Computed values

Compound	Space group	Theory	Result
rutile-type palladium(II) fluoride	P42/mnm	LDA	unit cell volume (Z = 2) 76.41 Å³
hexagonal SrCuSn	P63/mmc	PET-OMat-S (machine-learned potential)	unit cell volume 164.7 Å³; number of atoms in the cell 6
cubic tin ditelluride (SnTe2)	Pa-3	PBEsol	unit cell volume 417.4 Å³; number of formula units Z 4
tetragonal potassium thiogallate (KGaS2)	I-42d	r2SCAN	unit-cell volume (16 atoms) 402.9 Å³
rhombohedral InGa4Sb3As2	R3m	HSE06	volume of the conventional unit cell (hexagonal axes) 831.8 Å³; number of atoms in the cell 30
orthorhombic GeSi2C2Sn	Imm2	PBEsol	unit cell volume (12 atoms) 184.7 Å³
SnIn	C2/m	PET-OMAD-S (machine-learned potential)	unit cell volume (4 atoms) 103.8 Å³
cubic Ba2CaH6	Fm-3m	PBEsol	unit cell volume (36 atoms) 578.5 Å³